{"compound": "VWSe3Te", "space_group": "P3m1", "system": "on the lattice of TaWSe3Te", "method": "PBEsol+DMFT", "Sommerfeld coefficient γ [mJ/(mol K²)]": 20.976}
{"compound": "TiMnCo6", "space_group": "P4/mmm", "system": "+0.5% biaxial strain in the (001) plane", "method": "PBEsol+DMFT", "Sommerfeld coefficient γ [mJ/(mol K²)]": 42.576}
{"compound": "lanthanum cobalt aluminum germanide LaCoAl4Ge2", "space_group": "R-3m, no. 166", "method": "PBEsol+DMFT", "Sommerfeld coefficient γ [mJ/(mol K²)]": 8.152}
{"compound": "vanadium oxide V6O", "space_group": "P-31m, no. 162", "system": "at the lattice parameters of Ti6O", "method": "PBEsol+DMFT", "Sommerfeld coefficient γ [mJ/(mol K²)]": 56.686}
{"compound": "RuAl2", "space_group": "I4/mmm", "method": "PBEsol+DMFT", "Sommerfeld coefficient γ [mJ/(mol K²)]": 0.645}
{"compound": "palladium nickel phosphide PdNi2P", "space_group": "Cmcm, no. 63", "system": "(001) surface, 6.5 Å thick film", "method": "PBEsol+DMFT", "Sommerfeld coefficient γ [mJ/(mol K²)]": 5.108}
{"compound": "LiRh2Ge", "space_group": "Fm-3m", "method": "PBEsol+DMFT", "Sommerfeld coefficient γ [mJ/(mol K²)]": 2.712}
{"compound": "NiSiP2", "space_group": "P3m1, no. 156", "system": "(11-20) surface, 6.9 Å thick film", "method": "PBEsol+DMFT", "Sommerfeld coefficient γ [mJ/(mol K²)]": 6.616}
{"compound": "RuTlOCl4", "space_group": "C2/m", "system": "sheet, 1 layer", "method": "PBEsol+DMFT", "Sommerfeld coefficient γ [mJ/(mol K²)]": 4.718}
{"compound": "C15 Co2Zr", "space_group": "Fd-3m, no. 227", "method": "PBEsol+DMFT", "Sommerfeld coefficient γ [mJ/(mol K²)]": 13.170}
{"compound": "ordered TaMo0.75W0.25", "space_group": "P4/mmm, no. 123", "system": "at the lattice parameters of Ta4Nb3W", "method": "PBEsol+DMFT", "Sommerfeld coefficient γ [mJ/(mol K²)]": 4.146}
{"compound": "Al3RhGa2 intermetallic", "space_group": "Immm, no. 71", "method": "PBEsol+DMFT", "Sommerfeld coefficient γ [mJ/(mol K²)]": 3.894}